Computed values

With DFT (r2SCAN), we obtain for LiBaPd2Ge2 (P-3m1, No. 164) a Bader volume averaged over Li sites of 3.3 Å3, a Bader volume averaged over Ba sites of 28.4 Å3, a Bader volume averaged over Pd sites of 23.4 Å3 and a Bader volume averaged over Ge sites of 22.9 Å3. With PBEsol with spin–orbit coupling, we obtain for B11 TiAu (P4/nmm, No. 129) an a-axis plasma energy of 4.4 eV and a plasma frequency ωp along c of 2.8 eV. Calculations on AgPt(PO4)2 (P-1, No. 2) with DFT (r2SCAN) yield a bulk resistivity times mean free path along the axis where the product is largest of 267 ×10⁻¹⁶ Ω m² and a transport spin polarisation of -100 %. Calculations on the 121Sb Mössbauer effect in BiIn2SbO8 (Cmmm, No. 65) with DFT (r2SCAN) yield an isomer shift (IS) at the Sb site relative to InSb of 7.99 mm/s, an antimony nuclear quadrupole coupling e²Qq of -4.43 mm/s, a principal EFG component Vzz at the Sb site of 10.1 ×10²¹ V/m² and a quadrupole asymmetry parameter for antimony of 0.95.